Computed values

formula, space group, system, theory, remark, result
La2ZnPtO6, "P21/c, #14", "Eu at the La position, optimal growth conditions for forming the defect", r²SCAN with HSE06 band edges, -, "E_f(q = 0, EF = E_VBM) 0.16 eV; E_f(q = -1, EF = E_VBM) 2.40 eV"
BaZrN2, P4/nmm, "V on Zr's site, in the growth that favours it most", r²SCAN with HSE06 band edges, further charges may be stable, "E_f(q = -1, EF = E_VBM) 4.00 eV"